DFT results

Q: What does DFT-HSE06 give for free holes in BiTm [Fm-3m]?
A: The maximum power factor per unit relaxation time (PF/τ) at 300 K is 0.36 ×10¹⁰ W/(m K² s), the maximum power factor per unit relaxation time (PF/τ) at 600 K is 1.3 ×10¹⁰ W/(m K² s) and the maximum power factor per unit relaxation time (PF/τ) at 900 K is 2.4 ×10¹⁰ W/(m K² s).

Experimentally, unstrained SiC (3C, F-43m) has a smallest direct gap of 6.0 eV (298 K).
Task: estimate the DFT-HSE06 result for SiC [P42/mnm] (-2% uniaxial strain along [100]).
Answer: calculated minimum direct band gap 3.678 eV

Q: What does DFT-r2SCAN give for Co8La3CaP8 [P4/mmm]?
A: The worst-axis resistivity scaling figure of merit ρ0 × λ is 26.0 ×10⁻¹⁶ Ω m² and the current spin polarisation P is 1 %.

Task: estimate the rVV10 result for O1-NiO2 [P-3m1] (+1.6% uniaxial strain along [1-100]) (remark: doubtful: it relaxed to a cell whose proportions differ from the given one's by over 8%).
Answer: calculated VBM–CBM gap 0.64 eV

Task: estimate the DFT-r2SCAN result for TcKO3 [Pm-3m].
Answer: volume per atom 11.7 Å³ per atom

Task: estimate the r2SCAN+SOC result for mobile electrons in AuAgF4 [I4/mcm] (remark: The undoped crystal's own electrons and holes change the coefficient by 10 μV/K or more up to 10¹⁸ per cm³ at 900 K, and the second set's often at heavier doping and lower temperature too. Those values hang on the gap, and on giving electrons and holes the same relaxation time. r2SCAN usually makes a gap too narrow. HSE06 gives these bands a gap of 2.66 eV).
Answer: maximum power factor per unit relaxation time (PF/τ) at 300 K 12 ×10¹⁰ W/(m K² s), maximum power factor per unit relaxation time (PF/τ) at 600 K 25 ×10¹⁰ W/(m K² s) and maximum power factor per unit relaxation time (PF/τ) at 900 K 28 ×10¹⁰ W/(m K² s)

Q: What does DFT-HSE06 give for cubic HgF2?
A: The calculated VBM–CBM gap is 2.63 eV.

Q: What does DFT-r2SCAN give for Al7Ag2Sr3 [R-3m] (remark: metallic, and in good metals electrons carry most of the heat)?
A: The ratio of bulk modulus to shear modulus is 1.48, the longitudinal speed of sound is 5.26 km s⁻¹, the transverse speed of sound is 3.13 km s⁻¹, the average sound velocity is 3.47 km s⁻¹, the θD is 369 K and the amorphous limit of the lattice thermal conductivity is 0.82 W m-1 K-1.

Task: estimate the TASK result for Cr2ScSi2 [I4/mmm] (lattice parameters set to SmCr2Si2 values) (remark: doubtful).
Answer: magnetic moment 1.24 Bohr magnetons per atom

Q: What does r2SCAN+U+rVV10 give for CsSrMn2Cl8 [P-3]?
A: The plasma frequency ωp is 0.35 eV, the square root of the mean-square Fermi velocity is 0.45 ×10⁵ m/s, the resistivity–mean free path product (ρλ) is 189 ×10⁻¹⁶ Ω m², the minimum plasma frequency is 0.35 eV, the ħω_p (max) is 0.37 eV and the ρλ along the most favorable axis is 185 ×10⁻¹⁶ Ω m².

Q: What does DFT-r2SCAN give for hexagonal BiPO4 [P3121] (remark: signs depend on the cell's orientation)?
A: The piezoelectric modulus d11 is -20.6 pC/N and the piezoelectric modulus d14 is -8.2 pC/N.

Q: What does DFT-r2SCAN give for an Al2CoHf(021) slab [Cmcm] (spin-paired calculation)?
A: The work function Φ is 4.06 eV.